## tetragonal Ag2GeP2 (No. 122)
DFT-r2SCAN results
K/μ: 2.33
longitudinal speed of sound: 4.71 km s⁻¹
shear-wave speed cs: 2.46 km s⁻¹
Debye sound velocity vD: 2.75 km s⁻¹
ΘD: 306 K
minimum lattice thermal conductivity: 0.75 W/mK

## rhombohedral Nd2Fe15Al2 (No. 166)
DFT-r2SCAN results
remark: metallic, and in good metals electrons carry most of the heat
K/μ: 2.32
longitudinal speed of sound: 5.07 km s⁻¹
shear-wave speed cs: 2.65 km s⁻¹
Debye sound velocity vD: 2.97 km s⁻¹
ΘD: 363 K
minimum lattice thermal conductivity: 0.98 W/mK

## anhydrite-type sodium perchlorate
DFT-r2SCAN results
K/μ: 2.05
longitudinal speed of sound: 4.09 km s⁻¹
shear-wave speed cs: 2.22 km s⁻¹
Debye sound velocity vD: 2.48 km s⁻¹
ΘD: 313 K
minimum lattice thermal conductivity: 0.85 W/mK

## SbS24I3 (R3m)
r²SCAN+rVV10 results
K/μ: 1.73
longitudinal speed of sound: 2.71 km s⁻¹
shear-wave speed cs: 1.55 km s⁻¹
Debye sound velocity vD: 1.72 km s⁻¹
ΘD: 169 K
minimum lattice thermal conductivity: 0.35 W/mK